Calculated properties

Compound & Symmetry & Functional & Result \\
\hline
Na4GaCl5 & C2/m & r2SCAN & main component V$_{zz}$ of the EFG tensor at Ga 0.60 ×10²¹ V/m²; EFG asymmetry parameter η at the Ga site 0.61; magnitude of e²qQ/h at the Ga site 2.47 MHz; max. NQR freq. (Ga) 1.31 MHz \\
Sr$_{2}$(Cl$_{2}$)(SeO$_{4}$)$_{2}$ & C2/m & r2SCAN & main component V$_{zz}$ of the EFG tensor at Sr -3.52 ×10²¹ V/m²; EFG asymmetry parameter η at the Sr site 0.12; magnitude of e²qQ/h at the Sr site 25.9 MHz; max. NQR freq. (Sr) 4.32 MHz; main component V$_{zz}$ of the EFG tensor at Se 2.35 ×10²¹ V/m²; EFG asymmetry parameter η at the Se site 0.71 \\
La2Co3NiP4 & P-4m2 & r2SCAN & main component V$_{zz}$ of the EFG tensor at La -0.64 ×10²¹ V/m²; EFG asymmetry parameter η at the La site 0.79; magnitude of e²qQ/h at the La site 3.20 MHz; max. NQR freq. (La) 0.640 MHz; main component V$_{zz}$ of the EFG tensor at Ni -3.26 ×10²¹ V/m²; EFG asymmetry parameter η at the Ni site 0.00 \\
Sr8AuIn2 & C2/m & r2SCAN & main component V$_{zz}$ of the EFG tensor at In -8.65 ×10²¹ V/m²; EFG asymmetry parameter η at the In site 0.65; magnitude of e²qQ/h at the In site 162 MHz; max. NQR freq. (In) 26.0 MHz \\
SrTiIr & P4/nmm & r2SCAN & main component V$_{zz}$ of the EFG tensor at Sr 1.07 ×10²¹ V/m²; EFG asymmetry parameter η at the Sr site 0.00; magnitude of e²qQ/h at the Sr site 7.92 MHz; max. NQR freq. (Sr) 1.32 MHz; main component V$_{zz}$ of the EFG tensor at Ti 2.75 ×10²¹ V/m²; EFG asymmetry parameter η at the Ti site 0.00 \\
InVBr$_{2}$F & P4/mmm & r2SCAN+U & main component V$_{zz}$ of the EFG tensor at F 9.46 ×10²¹ V/m²; EFG asymmetry parameter η at the F site 0.00 \\
ClF3 & Pnma & r2SCAN+rVV10 & main component V$_{zz}$ of the EFG tensor at Cl -73.9 ×10²¹ V/m²; EFG asymmetry parameter η at the Cl site 0.07; magnitude of e²qQ/h at the Cl site 146 MHz; max. NQR freq. (Cl) 73.1 MHz \\
Ba$_{2}$TeSe$_{4}$ & P2$_{1}$/m & r2SCAN+rVV10 & main component V$_{zz}$ of the EFG tensor at Te -28.1 ×10²¹ V/m²; EFG asymmetry parameter η at the Te site 0.30 \\
Cu$_{2}$RuGa & P4/mmm & r2SCAN & main component V$_{zz}$ of the EFG tensor at Cu 4.86 ×10²¹ V/m²; EFG asymmetry parameter η at the Cu site 0.74; magnitude of e²qQ/h at the Cu site 25.8 MHz; max. NQR freq. (Cu) 14.0 MHz; main component V$_{zz}$ of the EFG tensor at Ru -8.86 ×10²¹ V/m²; EFG asymmetry parameter η at the Ru site 0.00 \\
Ca$_{2}$Pt$_{3}$Ga & R$\bar{3}$m & r2SCAN & main component V$_{zz}$ of the EFG tensor at Ca -0.13 ×10²¹ V/m²; EFG asymmetry parameter η at the Ca site 0.00; magnitude of e²qQ/h at the Ca site 0.132 MHz; max. NQR freq. (Ca) 0.028 MHz; main component V$_{zz}$ of the EFG tensor at Ga -5.92 ×10²¹ V/m²; EFG asymmetry parameter η at the Ga site 0.00 \\
Rb$_{2}$Y$_{4}$Cu$_{4}$S$_{9}$ & C2/m & r2SCAN & main component V$_{zz}$ of the EFG tensor at Rb -3.14 ×10²¹ V/m²; EFG asymmetry parameter η at the Rb site 0.70; magnitude of e²qQ/h at the Rb site 10.1 MHz; max. NQR freq. (Rb) 5.47 MHz \\
Tl$_{4}$PoBr$_{2}$ & I$\bar{4}$2d & r2SCAN+rVV10 & main component V$_{zz}$ of the EFG tensor at Tl -12.1 ×10²¹ V/m²; EFG asymmetry parameter η at the Tl site 0.85; main component V$_{zz}$ of the EFG tensor at Po -3.10 ×10²¹ V/m²; EFG asymmetry parameter η at the Po site 0.00; main component V$_{zz}$ of the EFG tensor at Br 1.36 ×10²¹ V/m²; EFG asymmetry parameter η at the Br site 0.31 \\
Zr6GaBi & Pm-3 & r2SCAN & main component V$_{zz}$ of the EFG tensor at Zr 8.59 ×10²¹ V/m²; EFG asymmetry parameter η at the Zr site 0.46; magnitude of e²qQ/h at the Zr site 36.6 MHz; max. NQR freq. (Zr) 10.6 MHz; main component V$_{zz}$ of the EFG tensor at Ga 0.00 ×10²¹ V/m²; main component V$_{zz}$ of the EFG tensor at Bi 0.00 ×10²¹ V/m² \\
La$_{2}$YCu$_{2}$Ga$_{2}$ & R$\bar{3}$m & r2SCAN & main component V$_{zz}$ of the EFG tensor at Cu 5.32 ×10²¹ V/m²; EFG asymmetry parameter η at the Cu site 0.00; magnitude of e²qQ/h at the Cu site 28.3 MHz; max. NQR freq. (Cu) 14.1 MHz; main component V$_{zz}$ of the EFG tensor at Ga 6.10 ×10²¹ V/m²; EFG asymmetry parameter η at the Ga site 0.00 \\
Pd14AgBi & P4/mmm & r2SCAN & main component V$_{zz}$ of the EFG tensor at Ag -0.37 ×10²¹ V/m²; EFG asymmetry parameter η at the Ag site 0.00; main component V$_{zz}$ of the EFG tensor at Bi -2.96 ×10²¹ V/m²; EFG asymmetry parameter η at the Bi site 0.00; magnitude of e²qQ/h at the Bi site 30.2 MHz; max. NQR freq. (Bi) 5.03 MHz \\
V$_{3}$Fe$_{5}$ & Im$\bar{3}$m & r2SCAN & main component V$_{zz}$ of the EFG tensor at V -0.14 ×10²¹ V/m²; EFG asymmetry parameter η at the V site 0.00; magnitude of e²qQ/h at the V site 0.174 MHz; max. NQR freq. (V) 0.037 MHz \\
CoRu$_{4}$Ir & Amm2 & r2SCAN & main component V$_{zz}$ of the EFG tensor at Co -0.59 ×10²¹ V/m²; EFG asymmetry parameter η at the Co site 0.81; magnitude of e²qQ/h at the Co site 6.00 MHz; max. NQR freq. (Co) 1.20 MHz \\
ZrFe$_{2}$GeC & Cmcm & r2SCAN & main component V$_{zz}$ of the EFG tensor at Zr 6.31 ×10²¹ V/m²; EFG asymmetry parameter η at the Zr site 0.01; magnitude of e²qQ/h at the Zr site 26.9 MHz; max. NQR freq. (Zr) 8.06 MHz; main component V$_{zz}$ of the EFG tensor at Fe -2.64 ×10²¹ V/m²; EFG asymmetry parameter η at the Fe site 0.87 \\
BaUSi2O8 & Cmcm & r2SCAN & main component V$_{zz}$ of the EFG tensor at Si 1.47 ×10²¹ V/m²; EFG asymmetry parameter η at the Si site 0.44 \\
LiLaMg$_{2}$Ge$_{2}$ & P$\bar{3}$m1 & r2SCAN & main component V$_{zz}$ of the EFG tensor at Li -0.04 ×10²¹ V/m²; main component V$_{zz}$ of the EFG tensor at La -0.74 ×10²¹ V/m²; EFG asymmetry parameter η at the La site 0.00; magnitude of e²qQ/h at the La site 3.69 MHz; max. NQR freq. (La) 0.791 MHz; main component V$_{zz}$ of the EFG tensor at Mg 0.57 ×10²¹ V/m² \\
AgMgPO4 & I-4 & r2SCAN & main component V$_{zz}$ of the EFG tensor at Ag 5.80 ×10²¹ V/m²; EFG asymmetry parameter η at the Ag site 0.00; main component V$_{zz}$ of the EFG tensor at Mg 0.59 ×10²¹ V/m²; EFG asymmetry parameter η at the Mg site 0.00; magnitude of e²qQ/h at the Mg site 2.83 MHz; max. NQR freq. (Mg) 0.848 MHz \\
InPS4 & P-1 & r2SCAN+rVV10 & main component V$_{zz}$ of the EFG tensor at In 8.91 ×10²¹ V/m²; EFG asymmetry parameter η at the In site 0.15; magnitude of e²qQ/h at the In site 166 MHz; max. NQR freq. (In) 27.7 MHz; main component V$_{zz}$ of the EFG tensor at P -2.00 ×10²¹ V/m²; EFG asymmetry parameter η at the P site 0.84 \\
CsRbCdI$_{4}$ & P2$_{1}$/m & r2SCAN+rVV10 & main component V$_{zz}$ of the EFG tensor at Cs -2.66 ×10²¹ V/m²; EFG asymmetry parameter η at the Cs site 0.76; magnitude of e²qQ/h at the Cs site 0.220 MHz; max. NQR freq. (Cs) 0.044 MHz; main component V$_{zz}$ of the EFG tensor at Rb -2.20 ×10²¹ V/m²; EFG asymmetry parameter η at the Rb site 0.32 \\
LaAgSbO & P4/nmm & r2SCAN & main component V$_{zz}$ of the EFG tensor at Sb -19.9 ×10²¹ V/m²; EFG asymmetry parameter η at the Sb site 0.00; magnitude of e²qQ/h at the Sb site 261 MHz; max. NQR freq. (Sb) 78.4 MHz; main component V$_{zz}$ of the EFG tensor at O 0.28 ×10²¹ V/m²; EFG asymmetry parameter η at the O site 0.00 \\
CaLaAuSe$_{3}$ & P2$_{1}$/m & r2SCAN+rVV10 & main component V$_{zz}$ of the EFG tensor at Ca 1.43 ×10²¹ V/m²; EFG asymmetry parameter η at the Ca site 0.58; magnitude of e²qQ/h at the Ca site 1.41 MHz; max. NQR freq. (Ca) 0.292 MHz; main component V$_{zz}$ of the EFG tensor at La 1.14 ×10²¹ V/m²; EFG asymmetry parameter η at the La site 0.22 \\
AuSO4 & P-1 & r2SCAN+rVV10 & main component V$_{zz}$ of the EFG tensor at S -4.93 ×10²¹ V/m²; EFG asymmetry parameter η at the S site 0.43; magnitude of e²qQ/h at the S site 8.28 MHz; max. NQR freq. (S) 4.27 MHz \\
CaNi$_{2}$(PO$_{4}$)$_{2}$ & R$\bar{3}$ & r2SCAN+U & main component V$_{zz}$ of the EFG tensor at Ca 1.13 ×10²¹ V/m²; EFG asymmetry parameter η at the Ca site 0.00; magnitude of e²qQ/h at the Ca site 1.12 MHz; max. NQR freq. (Ca) 0.240 MHz; main component V$_{zz}$ of the EFG tensor at Ni 0.167 ×10²¹ V/m²; EFG asymmetry parameter η at the Ni site 0.00 \\
Y$_{4}$ZnGa$_{3}$ & P4/mmm & r2SCAN & main component V$_{zz}$ of the EFG tensor at Y 0.15 ×10²¹ V/m²; EFG asymmetry parameter η at the Y site 0.89; main component V$_{zz}$ of the EFG tensor at Zn 0.90 ×10²¹ V/m²; EFG asymmetry parameter η at the Zn site 0.00; magnitude of e²qQ/h at the Zn site 2.65 MHz; max. NQR freq. (Zn) 0.794 MHz \\
Rh$_{2}$Pt$_{5}$ & C2/m & r2SCAN & main component V$_{zz}$ of the EFG tensor at Rh -0.46 ×10²¹ V/m² \\
C$_{17}$H$_{13}$N$_{3}$O & P$\bar{1}$ & r2SCAN+rVV10 & main component V$_{zz}$ of the EFG tensor at O 16.2 ×10²¹ V/m²; EFG asymmetry parameter η at the O site 0.56; magnitude of e²qQ/h at the O site 10.0 MHz; max. NQR freq. (O) 2.84 MHz \\
Hg2CdS3 & Cmc21 & r2SCAN+rVV10 & main component V$_{zz}$ of the EFG tensor at Cd -0.093 ×10²¹ V/m²; EFG asymmetry parameter η at the Cd site 0.74 \\
Ir$_{3}$AuZn$_{4}$ & I4/mmm & r2SCAN & main component V$_{zz}$ of the EFG tensor at Zn -2.01 ×10²¹ V/m²; EFG asymmetry parameter η at the Zn site 0.60; magnitude of e²qQ/h at the Zn site 5.94 MHz; max. NQR freq. (Zn) 1.68 MHz \\